Calculated properties

Within r2SCAN+U shifted to the HSE06 gap, V₂CaO₄ in Fddd is found to have a refractive index extrapolated to infinite wavelength of 2.04, an ε∞ of 4.14, a refractive index at 589 nm of 2.11, a zero-frequency electronic birefringence Δn(0) of 0.115, a Δn at 589 nm of 0.137 and a direct optical absorption onset E_onset at 1 μm⁻¹ of 2.77 eV.
Within r2SCAN shifted to the HSE06 gap, Ti₅La₄Te₃O₂₄ in P1 is found to have a refractive index extrapolated to infinite wavelength of 2.09, an ε∞ of 4.37, a refractive index at 589 nm of 2.15, a zero-frequency electronic birefringence Δn(0) of 0.115, a Δn at 589 nm of 0.136 and an Abbe's number of 23.
Within r2SCAN+U shifted to the HSE06 gap, MnMgO₂ in Fd3̄m is found to have a refractive index extrapolated to infinite wavelength of 1.88, an ε∞ of 3.55, a refractive index at 589 nm of 1.92, an Abbe's number of 38, a direct optical absorption onset E_onset at 1 μm⁻¹ of 4.49 eV and a computed blueshift of the absorption onset from the bandgap of 0.92 eV.
Within r2SCAN+U shifted to the HSE06 gap, Ba4CeV3O12 in Im-3m is found to have a refractive index extrapolated to infinite wavelength of 2.46, an ε∞ of 6.04, a refractive index at 589 nm of 2.85, a direct optical absorption onset E_onset at 1 μm⁻¹ of 2.44 eV, a computed blueshift of the absorption onset from the bandgap of 0.09 eV and a direct optical absorption onset E_onset at 10 μm⁻¹ of 2.45 eV.
Within r2SCAN shifted to the HSE06 gap+SOC, Pb₂TeI₂ in P3̄m1 is found to have a refractive index extrapolated to infinite wavelength of 3.32, an ε∞ of 11.0, a refractive index at 589 nm of 4.65, a zero-frequency electronic birefringence Δn(0) of 0.196, a Δn at 589 nm of 0.399 and a direct optical absorption onset E_onset at 1 μm⁻¹ of 1.18 eV.
cubic CaZrF6 in Fm-3m was studied in r2SCAN shifted to the HSE06 gap, where its refractive index extrapolated to infinite wavelength equals 1.37, its ε∞ equals 1.89, its refractive index at 589 nm equals 1.38, its Abbe's number equals 81, its direct optical absorption onset E_onset at 1 μm⁻¹ equals 9.40 eV and its computed blueshift of the absorption onset from the bandgap equals 0.15 eV.
TcSr₂K₃O₆ in C2/m was studied in r2SCAN shifted to the HSE06 gap, where its refractive index extrapolated to infinite wavelength equals 1.99, its ε∞ equals 3.96, its zero-frequency electronic birefringence Δn(0) equals 0.236, its Δn at 589 nm equals 1.609 and its direct optical absorption onset E_onset at 1 μm⁻¹ equals 1.79 eV.
NiGeO3 in R-3 was studied in r2SCAN+U shifted to the HSE06 gap, where its refractive index extrapolated to infinite wavelength equals 1.97, its ε∞ equals 3.88, its refractive index at 589 nm equals 2.00, its zero-frequency electronic birefringence Δn(0) equals 0.004, its Δn at 589 nm equals 0.008 and its Abbe's number equals 41.
Within r2SCAN+rVV10 shifted to the HSE06 gap, Tl₅Br₂F₃ in C2/m is found to have a refractive index extrapolated to infinite wavelength of 2.22, an ε∞ of 4.94, a refractive index at 589 nm of 2.35, a zero-frequency electronic birefringence Δn(0) of 0.042, a Δn at 589 nm of 0.048 and an Abbe's number of 12.
Within r2SCAN+rVV10 shifted to the HSE06 gap, NdPrH₂I₄ in P6̄m2 is found to have a refractive index extrapolated to infinite wavelength of 2.29, an ε∞ of 5.25, a refractive index at 589 nm of 2.40, a zero-frequency electronic birefringence Δn(0) of 0.023, a Δn at 589 nm of 0.036 and an Abbe's number of 16.
Within r2SCAN+rVV10 shifted to the HSE06 gap, CuP4Se3Cl in P21/c is found to have a refractive index extrapolated to infinite wavelength of 2.56, an ε∞ of 6.56, a refractive index at 589 nm of 2.77, a zero-frequency electronic birefringence Δn(0) of 0.240, a Δn at 589 nm of 0.311 and a direct optical absorption onset E_onset at 1 μm⁻¹ of 2.56 eV.
Nd₂MoO₁₀Se₂ in P1̄ was studied in r2SCAN shifted to the HSE06 gap, where its refractive index extrapolated to infinite wavelength equals 1.97, its ε∞ equals 3.90, its refractive index at 589 nm equals 2.02, its zero-frequency electronic birefringence Δn(0) equals 0.052, its Δn at 589 nm equals 0.054 and its Abbe's number equals 33.
Within r2SCAN+rVV10 shifted to the HSE06 gap, Zn₂AgCsCl₆ in C2/c is found to have a refractive index extrapolated to infinite wavelength of 1.74, an ε∞ of 3.02, a refractive index at 589 nm of 1.77, a zero-frequency electronic birefringence Δn(0) of 0.032, a Δn at 589 nm of 0.035 and an Abbe's number of 40.
Within r2SCAN shifted to the HSE06 gap, SnNb₃P₆O₂₄ in R3 is found to have a refractive index extrapolated to infinite wavelength of 2.09, an ε∞ of 4.38, a refractive index at 589 nm of 1.56, a zero-frequency electronic birefringence Δn(0) of 0.274, a Δn at 589 nm of 0.345 and a direct optical absorption onset E_onset at 1 μm⁻¹ of 1.06 eV.
K₃CmF₈ in I4/mmm was studied in r2SCAN shifted to the HSE06 gap, where its refractive index extrapolated to infinite wavelength equals 1.82, its ε∞ equals 3.31, its refractive index at 589 nm equals 1.63, its zero-frequency electronic birefringence Δn(0) equals 0.095, its Δn at 589 nm equals 0.889 and its direct optical absorption onset E_onset at 1 μm⁻¹ equals 1.16 eV.
Within r2SCAN+rVV10 shifted to the HSE06 gap, Cd₂Fr₃Cl₇ in I4/mmm is found to have a refractive index extrapolated to infinite wavelength of 1.76, an ε∞ of 3.11, a refractive index at 589 nm of 1.80, a zero-frequency electronic birefringence Δn(0) of 0.006, a Δn at 589 nm of 0.006 and an Abbe's number of 36.
HfSc₃Ag₃Te₈ in R3̄m was studied in r2SCAN+rVV10 shifted to the HSE06 gap, where its refractive index extrapolated to infinite wavelength equals 3.39, its ε∞ equals 11.5, its refractive index at 589 nm equals 4.51, its zero-frequency electronic birefringence Δn(0) equals 0.290, its Δn at 589 nm equals 0.590 and its direct optical absorption onset E_onset at 1 μm⁻¹ equals 1.17 eV.
Within r2SCAN+rVV10 shifted to the HSE06 gap, RhAgRb₂Cl₆ in Fm3̄m is found to have a refractive index extrapolated to infinite wavelength of 2.12, an ε∞ of 4.49, a refractive index at 589 nm of 2.28, a direct optical absorption onset E_onset at 1 μm⁻¹ of 3.03 eV, a computed blueshift of the absorption onset from the bandgap of 0.75 eV and a direct optical absorption onset E_onset at 10 μm⁻¹ of 3.54 eV.
K2AlP2S7 in C2/m was studied in r2SCAN+rVV10 shifted to the HSE06 gap, where its refractive index extrapolated to infinite wavelength equals 2.12, its ε∞ equals 4.50, its refractive index at 589 nm equals 2.20, its zero-frequency electronic birefringence Δn(0) equals 0.183, its Δn at 589 nm equals 0.213 and its Abbe's number equals 20.
SnRaF₄ in P4/nmm was studied in r2SCAN+rVV10 shifted to the HSE06 gap, where its refractive index extrapolated to infinite wavelength equals 1.77, its ε∞ equals 3.14, its refractive index at 589 nm equals 1.81, its zero-frequency electronic birefringence Δn(0) equals 0.071, its Δn at 589 nm equals 0.091 and its Abbe's number equals 24.
Within r2SCAN shifted to the HSE06 gap+SOC, Cd2At3Br in Pmm2 is found to have a refractive index extrapolated to infinite wavelength of 2.32, an ε∞ of 5.38, a refractive index at 589 nm of 2.55, a zero-frequency electronic birefringence Δn(0) of 0.133, a Δn at 589 nm of 0.272 and a direct optical absorption onset E_onset at 1 μm⁻¹ of 1.40 eV.
Al₁₀PtBa₃O₂₀ in C2/m was studied in r2SCAN shifted to the HSE06 gap, where its refractive index extrapolated to infinite wavelength equals 1.75, its ε∞ equals 3.05, its refractive index at 589 nm equals 1.77, its zero-frequency electronic birefringence Δn(0) equals 0.038, its Δn at 589 nm equals 0.042 and its Abbe's number equals 51.
SnZn₂Se₄ in P4̄2m was studied in r2SCAN+rVV10 shifted to the HSE06 gap, where its refractive index extrapolated to infinite wavelength equals 2.68, its ε∞ equals 7.19, its refractive index at 589 nm equals 2.92, its zero-frequency electronic birefringence Δn(0) equals 0.056, its Δn at 589 nm equals 0.134 and its direct optical absorption onset E_onset at 1 μm⁻¹ equals 1.52 eV.
Within r2SCAN+U shifted to the HSE06 gap, CrScF₆ in Fm3̄m is found to have a refractive index extrapolated to infinite wavelength of 1.46, an ε∞ of 2.14, a refractive index at 589 nm of 1.47, an Abbe's number of 63, a direct optical absorption onset E_onset at 1 μm⁻¹ of 6.73 eV and a computed blueshift of the absorption onset from the bandgap of 1.19 eV.